{"compound": "silicon disulfide (010)", "space_group": "Pna21, #33", "system": "slab thickness = 11.6 Å", "method": "HSE", "mean distance to the nearest neighbour [Å]": 2.080, "distance between the film's outermost nuclei [Å]": 11.38, "shortest distance between two atoms [Å]": 1.934}
{"compound": "KNa2BiBr6", "space_group": "R3, #146", "system": "(0001)-plane biaxial strain: +1.6%, cell clamped out of plane", "method": "HSE", "mean distance to the nearest neighbour [Å]": 2.948, "shortest distance from Bi to its first shell of neighbours [Å]": 2.847, "longest distance from Bi to its first shell of neighbours [Å]": 2.930}
{"compound": "TiTa4W5 (110)", "space_group": "P4/mmm, #123", "system": "slab thickness = 4.5 Å", "method": "r²SCAN", "mean distance to the nearest neighbour [Å]": 2.634, "distance between the film's outermost nuclei [Å]": 2.201, "shortest distance between two atoms [Å]": 2.597}
{"compound": "vanadium pentasulfide", "space_group": "C2/c, #15", "system": "using the Ta2S5 cell parameters", "method": "r²SCAN", "mean distance to the nearest neighbour [Å]": 2.180, "mean distance from the V site to its 6 nearest neighbours [Å]": 2.438}